| Compound | Space group | Functional | Formation energy [eV/atom] |
|---|---|---|---|
| RhTi2V3 | #166 | SevenNet-0 (machine-learned potential) | -0.26 |